Simulation summary

hcp Pd [P63/mmc]; r2SCAN; unit-cell volume (2 atoms) 30.12 Å³; volume per atom 15.06 Å³
cubic NbW [Pm-3m, No. 221]; PBE; unit-cell volume 33.99 Å³; number of atoms in the cell 2
hexagonal yttrium oxysulfide; PBE; unit-cell volume (Z = 1) 83.05 Å³
Sc3HfN4 [Cmmm]; r2SCAN; unit-cell volume (Z = 2) 182.4 Å³